Computed values

[PBEsol] samarium nickel silicide (SmNiSi) [No. 109]: conventional cell volume = 222.6 Å³, number of formula units Z = 4, volume per atom = 18.55 Å³
[r²SCAN] potassium lanthanum titanium oxide (KLaTi2O6) [No. 123]: conventional cell volume (10 atoms) = 119.2 Å³
[r²SCAN+rVV10] sodium selenide (Na2Se) [No. 62]: conventional cell volume = 281.6 Å³, number of formula units Z = 4
[MACE-MPA-0 (machine-learned potential)] scandium bismuth oxide (Sc3BiO) [No. 221]: conventional cell volume (5 atoms) = 92.21 Å³, volume per atom = 18.44 Å³
[r²SCAN+D3(BJ)] Rb2K2SeTe [No. 160]: conventional cell volume (hexagonal axes) = 786.1 Å³, number of formula units Z = 3
[r²SCAN+D3(BJ)] AcHClI [R3m]: conventional cell volume (hexagonal axes, Z = 3) = 344.5 Å³
[GFN1-xTB (tight binding)] hafnium zirconium sulfide (HfZr3S8) [No. 115]: conventional cell volume = 252.5 Å³, number of atoms in the cell = 12
[HSE06] ScRb2SbTe4 [No. 10]: conventional cell volume = 286.4 Å³, number of formula units Z = 1
[PET-MAD-S 1.6+D3(BJ) (machine-learned potential)] InGaSSe [R3m]: conventional cell volume (hexagonal axes) = 302.5 Å³, number of atoms in the cell = 12
[r²SCAN] Li2AgSn [Fm-3m]: conventional cell volume (Z = 4) = 274.3 Å³
[r²SCAN+U+rVV10] FeBrCl2 [No. 12]: conventional cell volume = 393.3 Å³, number of atoms in the cell = 16, volume per atom = 24.58 Å³
[PBE] intermetallic La2Co [No. 58]: conventional cell volume = 182.2 Å³, number of formula units Z = 2
[r²SCAN+rVV10] Ba4ZnBi8 [Pmm2]: conventional cell volume = 454.0 Å³, number of formula units Z = 1
[r²SCAN+U+rVV10] FeSnF6·6H2O [No. 148]: conventional cell volume (hexagonal axes, 78 atoms) = 797.9 Å³
[PBE+D3(BJ)] arsenolamprite (As): conventional cell volume (8 atoms) = 173.4 Å³
[MACE-MPA-0 (machine-learned potential)] intermetallic Y2Ga [No. 140]: conventional cell volume = 322.8 Å³, number of formula units Z = 4
[r²SCAN] Ge7Si [No. 31]: conventional cell volume (16 atoms) = 358.5 Å³, volume per atom = 22.41 Å³
[r²SCAN-L] intermetallic Ca2AgIn [No. 123]: conventional cell volume (Z = 1) = 107.3 Å³
[r²SCAN] niobium chromium boride (Nb2CrB2) [No. 127]: conventional cell volume (Z = 2) = 114.2 Å³
[PBEsol] Ta3Se [Pm-3n]: conventional cell volume = 134.7 Å³, number of formula units Z = 2, volume per atom = 16.83 Å³
[r²SCAN] rubidium zinc gallium arsenide (RbZn4GaAs4) [No. 119]: conventional cell volume (20 atoms) = 453.2 Å³
[revTPSS] Ca2Na2SbAs [No. 25]: conventional cell volume = 169.1 Å³, number of formula units Z = 1, volume per atom = 28.18 Å³
[LDA] Si5Ge3Sn2 [R3m]: conventional cell volume (hexagonal axes, 30 atoms) = 673.8 Å³
[r²SCAN] fluorite-type IrO2: conventional cell volume (Z = 4) = 118.6 Å³, volume per atom = 9.881 Å³